DFT results

Compound, Space group, Case, observed, Theory, Result
MnRhP, No. 189, -, -, DFT (r2SCAN), density 7.82 g/cm³; cohesive energy 4.76 eV/atom; states at Fermi level 0.41 per eV per atom
LiAsSe, No. 13, -, -, DFT (r2SCAN), density 3.73 g/cm³; cohesive energy 3.04 eV/atom
LaGaOS2, No. 57, -, -, DFT (r2SCAN), density 5.16 g/cm³; energy above competing phases 13 meV/atom; cohesive energy 5.26 eV/atom
ZrTiNi, Imma, -, -, DFT (r2SCAN), density 6.66 g/cm³; energy above competing phases 57 meV/atom; cohesive energy 5.27 eV/atom; states at Fermi level 0.97 per eV per atom
Sr5Cu2F12, No. 21, -, -, r²SCAN+rVV10, density 4.57 g/cm³; energy above competing phases 100 meV/atom; cohesive energy 5.09 eV/atom
BaCdSi2O6, No. 15, -, -, DFT (r2SCAN), density 4.98 g/cm³; cohesive energy 5.73 eV/atom
ScFe4Be8, No. 139, -, -, DFT (r2SCAN), density 4.12 g/cm³; energy above competing phases 244 meV/atom; cohesive energy 4.06 eV/atom; states at Fermi level 0.46 per eV per atom
HfTaB4, No. 71, -, -, DFT (PBEsol), density 11.93 g/cm³; states at Fermi level 0.21 per eV per atom
SrCu(SeO3)2, No. 15, -, -, DFT (r2SCAN), density 4.39 g/cm³; energy above competing phases -10 meV/atom; cohesive energy 4.22 eV/atom
ZnPt(CN)2, C2/c, -, -, DFT (r2SCAN), density 4.83 g/cm³; energy above competing phases 293 meV/atom; cohesive energy 5.25 eV/atom
Cd2WO4F2, Fmm2, -, -, r²SCAN+rVV10, density 6.93 g/cm³; cohesive energy 4.75 eV/atom
Al2Zr2O5S2, No. 139, -, -, DFT (PBE), density 4.37 g/cm³; energy above competing phases 60 meV/atom; cohesive energy 6.39 eV/atom
Ca2FeCo2Ge5, No. 72, -, -, DFT (r2SCAN), density 6.20 g/cm³; energy above competing phases 84 meV/atom; cohesive energy 4.10 eV/atom; states at Fermi level 0.33 per eV per atom
SrIn2C4, P6/mmm, -, -, r²SCAN+rVV10, density 4.73 g/cm³; energy above competing phases 97 meV/atom; cohesive energy 5.61 eV/atom; states at Fermi level 0.23 per eV per atom
CaMnGe, No. 194, -, -, DFT (r2SCAN), density 4.24 g/cm³; energy above competing phases 164 meV/atom; cohesive energy 3.52 eV/atom; states at Fermi level 0.11 per eV per atom
β-PtI2, P21/c, -, density = 7.65 g/cm³, r²SCAN+D4, density 7.48 g/cm³
RbBF4, I41/amd, -, -, DFT (r2SCAN), density 3.22 g/cm³; energy above competing phases -288 meV/atom; cohesive energy 4.96 eV/atom
AgCuSe, C2/m, -, AgCuSe (eucairite): density = 7.887 g/cm³ (X-ray density), r²SCAN+rVV10, density 7.54 g/cm³; energy above competing phases 69 meV/atom; cohesive energy 3.41 eV/atom; states at Fermi level 0.09 per eV per atom
K2HfF6, No. 63, -, K2HfF6 (C2/c): density = 4.76 g/cm³, DFT (PBE), density 4.51 g/cm³; energy above competing phases 18 meV/atom; cohesive energy 5.08 eV/atom
HgAu2TeS, P31, -, -, r²SCAN+rVV10, density 9.04 g/cm³; energy above competing phases 71 meV/atom; cohesive energy 2.85 eV/atom
Be2GaPTe2, No. 44, without spin polarization, -, DFT (r2SCAN), density 4.75 g/cm³; cohesive energy 3.53 eV/atom
MgV2O3, C2/m, -, -, r²SCAN+rVV10, density 5.03 g/cm³; cohesive energy 5.88 eV/atom
Cd2O(OH)2, No. 164, -, -, DFT (r2SCAN), density 5.85 g/cm³; energy above competing phases 28 meV/atom; cohesive energy 3.35 eV/atom
Ba2Mn3CoAs4, C2/c, -, -, DFT (r2SCAN), density 5.82 g/cm³; energy above competing phases 39 meV/atom; cohesive energy 3.86 eV/atom; states at Fermi level 0.05 per eV per atom